First-principles data

r2SCAN+rVV10 predicts that TlCuSbSe3 [P21/m] has a Vzz(Tl) of -3.77 ×10²¹ V/m², an EFG asymmetry parameter η at the Tl site of 0.04, a Vzz(Cu) of 3.49 ×10²¹ V/m², an EFG asymmetry parameter η at the Cu site of 0.69, a magnitude of e²qQ/h at the Cu site of 18.6 MHz and a maximum copper nuclear quadrupole resonance (NQR) frequency of 10.0 MHz.

DFT-r2SCAN gives Ca2Au7Ga2 [C2/m] a Vzz(Ca) of 3.29 ×10²¹ V/m², an EFG asymmetry parameter η at the Ca site of 0.29, a magnitude of e²qQ/h at the Ca site of 3.24 MHz, a maximum calcium nuclear quadrupole resonance (NQR) frequency of 0.689 MHz, a Vzz(Ga) of 9.97 ×10²¹ V/m² and an EFG asymmetry parameter η at the Ga site of 0.07.

r2SCAN+rVV10 predicts that Rb2PdBr2Cl2 [Cmmm] has a Vzz(Rb) of 1.63 ×10²¹ V/m², an EFG asymmetry parameter η at the Rb site of 0.78, a magnitude of e²qQ/h at the Rb site of 5.28 MHz, a maximum rubidium nuclear quadrupole resonance (NQR) frequency of 2.89 MHz, a Vzz(Br) of 37.8 ×10²¹ V/m² and an EFG asymmetry parameter η at the Br site of 0.12.

DFT-r2SCAN gives Pd₄SnTe [Cmcm, no. 63] a Vzz(Sn) of 5.68 ×10²¹ V/m², an EFG asymmetry parameter η at the Sn site of 0.10, a Vzz(Te) of 7.16 ×10²¹ V/m² and an EFG asymmetry parameter η at the Te site of 0.37.

DFT-r2SCAN predicts that LaTiAs [P4/nmm] has a Vzz(As) of 2.74 ×10²¹ V/m², an EFG asymmetry parameter η at the As site of 0.00, a magnitude of e²qQ/h at the As site of 20.6 MHz and a maximum arsenic nuclear quadrupole resonance (NQR) frequency of 10.3 MHz.

DFT-r2SCAN predicts that Hf₄Ir₃Ni [I4/mmm, no. 139] has a Vzz(Hf) of -7.05 ×10²¹ V/m², a magnitude of e²qQ/h at the Hf site of 575 MHz, a maximum hafnium nuclear quadrupole resonance (NQR) frequency of 122 MHz and an EFG asymmetry parameter η at the Ni site of 0.00.

r2SCAN+rVV10 gives K₂S₆SnY₂ [C2/m, no. 12] a Vzz(Sn) of -3.42 ×10²¹ V/m² and an EFG asymmetry parameter η at the Sn site of 0.28.

DFT-r2SCAN predicts that C₄CaCr₄ [I4/m, no. 87] has a Vzz(Ca) of 0.84 ×10²¹ V/m², an EFG asymmetry parameter η at the Ca site of 0.00, a magnitude of e²qQ/h at the Ca site of 0.833 MHz, a maximum calcium nuclear quadrupole resonance (NQR) frequency of 0.179 MHz, a Vzz(Cr) of 1.14 ×10²¹ V/m² and an EFG asymmetry parameter η at the Cr site of 0.16.

DFT-r2SCAN gives CuGaSi₂Sr [I-4m2, no. 119] a Vzz(Sr) of 1.95 ×10²¹ V/m², an EFG asymmetry parameter η at the Sr site of 0.00, a magnitude of e²qQ/h at the Sr site of 14.4 MHz, a maximum strontium nuclear quadrupole resonance (NQR) frequency of 2.39 MHz, a Vzz(Cu) of -2.43 ×10²¹ V/m² and an EFG asymmetry parameter η at the Cu site of 0.00.

DFT-r2SCAN gives Rh₂Sn₄Y [Pnma, no. 62] a Vzz(Y) of 4.10 ×10²¹ V/m² and an EFG asymmetry parameter η at the Y site of 0.32.

DFT-r2SCAN gives CaGaN [P4/nmm] a Vzz(Ca) of 2.96 ×10²¹ V/m², an EFG asymmetry parameter η at the Ca site of 0.00, a magnitude of e²qQ/h at the Ca site of 2.92 MHz, a maximum calcium nuclear quadrupole resonance (NQR) frequency of 0.625 MHz, a Vzz(Ga) of -19.3 ×10²¹ V/m² and an EFG asymmetry parameter η at the Ga site of 0.00.

r2SCAN+rVV10 predicts that Li₂RbS₄V [Ama2, no. 40] has a Vzz(Rb) of -2.49 ×10²¹ V/m², an EFG asymmetry parameter η at the Rb site of 0.89, a magnitude of e²qQ/h at the Rb site of 8.05 MHz, a maximum rubidium nuclear quadrupole resonance (NQR) frequency of 4.53 MHz, a Vzz(V) of -1.43 ×10²¹ V/m² and an EFG asymmetry parameter η at the V site of 0.83.

DFT-r2SCAN predicts that Bi₆O₁₂U [R-3, no. 148] has a Vzz(Bi) of -30.1 ×10²¹ V/m², an EFG asymmetry parameter η at the Bi site of 0.57, a magnitude of e²qQ/h at the Bi site of 307 MHz, a maximum bismuth nuclear quadrupole resonance (NQR) frequency of 49.9 MHz, a Vzz(U) of 1.63 ×10²¹ V/m² and an EFG asymmetry parameter η at the U site of 0.00.

DFT-r2SCAN gives C₄MoTa₄ [I4/m, no. 87] a Vzz(Ta) of 12.9 ×10²¹ V/m², an EFG asymmetry parameter η at the Ta site of 0.31, a magnitude of e²qQ/h at the Ta site of 987 MHz, a maximum tantalum nuclear quadrupole resonance (NQR) frequency of 209 MHz, a Vzz(Mo) of 3.76 ×10²¹ V/m² and an EFG asymmetry parameter η at the Mo site of 0.00.

DFT-r2SCAN predicts that Al₅Ni₄Ta [P4/mmm, no. 123] has a Vzz(Ta) of 17.4 ×10²¹ V/m², an EFG asymmetry parameter η at the Ta site of 0.00, a magnitude of e²qQ/h at the Ta site of 1332 MHz and a maximum tantalum nuclear quadrupole resonance (NQR) frequency of 285 MHz.

DFT-r2SCAN predicts that Ag₃Sr₃Zn₂ [Cmcm, no. 63] has a Vzz(Zn) of 2.65 ×10²¹ V/m², an EFG asymmetry parameter η at the Zn site of 0.03, a magnitude of e²qQ/h at the Zn site of 7.82 MHz and a maximum zinc nuclear quadrupole resonance (NQR) frequency of 2.34 MHz.

DFT-r2SCAN gives F₂Nd₂OSe [P6₃/m, no. 176] a Vzz(O) of 1.25 ×10²¹ V/m², an EFG asymmetry parameter η at the O site of 0.15, a magnitude of e²qQ/h at the O site of 0.774 MHz, a maximum oxygen nuclear quadrupole resonance (NQR) frequency of 0.231 MHz, a Vzz(Se) of -4.87 ×10²¹ V/m² and an EFG asymmetry parameter η at the Se site of 0.76.

DFT-r2SCAN gives NbPt₂Ti [P4/mmm, no. 123] a Vzz(Ti) of 0.05 ×10²¹ V/m², an EFG asymmetry parameter η at the Ti site of 0.00 and an EFG asymmetry parameter η at the Nb site of 0.00.

r2SCAN+U gives Ca4ZnCoSi4O14 [P-4] a Vzz(Ca) of -2.85 ×10²¹ V/m², an EFG asymmetry parameter η at the Ca site of 0.46, a magnitude of e²qQ/h at the Ca site of 2.81 MHz, a maximum calcium nuclear quadrupole resonance (NQR) frequency of 0.590 MHz, a Vzz(Zn) of 1.14 ×10²¹ V/m² and an EFG asymmetry parameter η at the Zn site of 0.00.

DFT-r2SCAN gives Bi2InTaO7 [Imma] a Vzz(In) of 11.7 ×10²¹ V/m², an EFG asymmetry parameter η at the In site of 0.60, a magnitude of e²qQ/h at the In site of 217 MHz, a maximum indium nuclear quadrupole resonance (NQR) frequency of 35.2 MHz, a Vzz(Ta) of 16.8 ×10²¹ V/m² and an EFG asymmetry parameter η at the Ta site of 0.07.

DFT-r2SCAN gives Y2IrPd3Ga4 [P-4m2] a Vzz(Y) of 1.67 ×10²¹ V/m² and an EFG asymmetry parameter η at the Y site of 0.90.

DFT-r2SCAN predicts that AuFe₂Rh [I4/mmm, no. 139] has a Vzz(Fe) of 3.12 ×10²¹ V/m², an EFG asymmetry parameter η at the Fe site of 0.00 and an EFG asymmetry parameter η at the Rh site of 0.00.

DFT-r2SCAN predicts that Ga₂PdPt₂Sr [P-3m1, no. 164] has a Vzz(Sr) of -4.92 ×10²¹ V/m², an EFG asymmetry parameter η at the Sr site of 0.00, a magnitude of e²qQ/h at the Sr site of 36.3 MHz, a maximum strontium nuclear quadrupole resonance (NQR) frequency of 6.05 MHz and an EFG asymmetry parameter η at the Pd site of 0.00.

DFT-r2SCAN predicts that DyOPZn [R-3m, no. 166] has a Vzz(O) of -1.85 ×10²¹ V/m², an EFG asymmetry parameter η at the O site of 0.00, a magnitude of e²qQ/h at the O site of 1.14 MHz and a maximum oxygen nuclear quadrupole resonance (NQR) frequency of 0.343 MHz.